Simulation summary

Calculations on orthorhombic La5Pd6In11 (space group Cmmm) with DFT (r2SCAN) yield a minimum Pd–In interatomic distance of 2.69 Å, a minimum La–Pd interatomic distance of 2.94 Å and a minimum La–In interatomic distance of 3.33 Å.
Calculations on monoclinic C7H6CuN5 (space group P21) with r²SCAN+rVV10 yield a minimum C–H interatomic distance of 1.08 Å, a N–N nearest-neighbor distance of 1.32 Å, a minimum C–N interatomic distance of 1.33 Å, a C–C nearest-neighbor distance of 1.39 Å and a minimum Cu–N interatomic distance of 1.96 Å.
With DFT (r2SCAN), we obtain for orthorhombic AlRhSe3 (space group Pnma) a minimum Al–Se interatomic distance of 2.36 Å and a minimum Rh–Se interatomic distance of 2.50 Å.
With DFT (r2SCAN), we obtain for tetragonal Y2Ni4AuAs3 (space group P-4m2) a minimum Ni–As interatomic distance of 2.26 Å, a minimum Ni–Au interatomic distance of 2.46 Å and a minimum Y–As interatomic distance of 3.09 Å.
With r²SCAN+rVV10, we obtain for rhombohedral ScBr3 (space group R-3) a minimum Sc–Br interatomic distance of 2.65 Å.
With DFT (r2SCAN), we obtain for orthorhombic ScFeRu (space group Imma) a Fe–Fe nearest-neighbor distance of 2.51 Å, a minimum Fe–Ru interatomic distance of 2.54 Å and a minimum Sc–Fe interatomic distance of 2.97 Å.
With r²SCAN+rVV10, we obtain for monoclinic C10H12Br4O (space group P21) a minimum H–O interatomic distance of 0.97 Å, a minimum C–H interatomic distance of 1.08 Å, a C–C nearest-neighbor distance of 1.33 Å, a minimum C–O interatomic distance of 1.39 Å and a minimum C–Br interatomic distance of 1.89 Å.
Calculations on Cs2BaThS4 (space group P2/m) with r²SCAN+rVV10 yield a minimum Th–S interatomic distance of 2.76 Å, a minimum Ba–S interatomic distance of 3.11 Å and a minimum Cs–S interatomic distance of 3.44 Å.
Calculations on monoclinic YSc2In3Se6 (space group C2/m) with r²SCAN+rVV10 yield a minimum Sc–Se interatomic distance of 2.72 Å, a minimum Y–Se interatomic distance of 2.83 Å and a minimum In–Se interatomic distance of 3.17 Å.
Calculations on orthorhombic BaGd2S4 (space group Pnma) with r²SCAN+rVV10 yield a minimum Gd–S interatomic distance of 2.73 Å and a minimum Ba–S interatomic distance of 3.20 Å.
Calculations on Sc3HfAs4 (space group Cmmm) with DFT (r2SCAN) yield a minimum Hf–As interatomic distance of 2.71 Å and a minimum Sc–As interatomic distance of 2.72 Å.
Calculations on C17H16N2O4S (space group P-1) with r²SCAN+rVV10 yield a minimum H–N interatomic distance of 1.02 Å, a minimum C–H interatomic distance of 1.08 Å, a minimum C–O interatomic distance of 1.22 Å, a minimum C–N interatomic distance of 1.30 Å, a C–C nearest-neighbor distance of 1.38 Å and a minimum C–S interatomic distance of 1.71 Å.
Calculations on Ba2Pd4AuBi3 (space group P-4m2) with r²SCAN+rVV10 yield a minimum Pd–Bi interatomic distance of 2.73 Å, a minimum Pd–Au interatomic distance of 2.74 Å and a minimum Ba–Au interatomic distance of 3.57 Å.
With DFT (r2SCAN), we obtain for V4MoSb4 (space group I4/m) a minimum V–Sb interatomic distance of 2.70 Å and a minimum V–Mo interatomic distance of 2.77 Å.
With DFT (r2SCAN), we obtain for tetragonal NbMnCoGa (space group I-4m2) a minimum Mn–Ga interatomic distance of 2.61 Å, a minimum Nb–Co interatomic distance of 2.61 Å and a minimum Nb–Mn interatomic distance of 2.61 Å.
Calculations on tetragonal FeRhPdPt (space group I-4m2) with DFT (r2SCAN) yield a minimum Fe–Rh interatomic distance of 2.71 Å and a minimum Pd–Pt interatomic distance of 2.71 Å.